Simulation summary

At the r²SCAN+rVV10 level, NiPS3 (space group R-3) (at 300 K) shows a cubic anharmonic force as a percentage of the harmonic force at classical thermal displacements of 16, a Γ_4ph as a percentage of Γ_total for heat-carrying phonons of 5 and a percentage of κ_lat carried by phonon coherences of 2.
According to r²SCAN+rVV10, triclinic C10H12Cl2CuN4O2 (space group #2) has a heat of formation of -0.23 eV/atom.